Calculations on Ti2ZnBi (No. 139) with DFT (r2SCAN) yield a largest atomic moment of 0.97 μB, a magnetisation of 0.00 T, a size of the spin polarisation at Fermi level of 0.00 % and a lead of parallel spins over the best other order of -14 meV per magnetic atom.